Calculated properties

Pb₂HfNbO₆ in I4mm | DFT (PBEsol) | unit cell volume 273.6 Å³ | number of atoms in the cell 20 | volume per atom 13.68 Å³
YNi₂In₃ in P6/mmm | r2SCAN meta-GGA | unit cell volume 116.8 Å³ | number of atoms in the cell 6 | volume per atom 19.46 Å³
LuTaO₄ in P-4m2 | r2SCAN meta-GGA | unit cell volume 67.14 Å³ | number of formula units Z 1
CaCd₃Zn₂S₆ in P3m1 | DFT (PBEsol) | unit cell volume 283.7 Å³ | number of formula units Z 1 | volume per atom 23.64 Å³
InAl₃P₃As in Pm | GFN1-xTB (tight binding) | unit cell volume 181.0 Å³ | number of atoms in the cell 8 | volume per atom 22.62 Å³
Y₅Ni₁₅B₄ in P4/mmm | DFT (PBE) | unit cell volume (Z = 1) 311.0 Å³
TaRuAgCu in Pmmm | AM05 | unit cell volume 58.23 Å³ | number of atoms in the cell 4
NbN in Pm-3m | r2SCAN meta-GGA | unit cell volume (Z = 3) 76.39 Å³